Calculated properties

DFT (r2SCAN) run on AuPd2Ca2 (Immm) finished: modulus of rigidity (G) = 25.4 GPa, modulus of elasticity in tension = 68.7 GPa, Poisson's ratio ν = 0.35, calculated density = 7.55 g/cm^3, bulk modulus = 75.0 GPa, universal elastic anisotropy (A_U) = 1.1
DFT (r2SCAN) run on AgBaAs (P63/mmc), (10-12) face finished: specific surface energy = 0.64 J m-2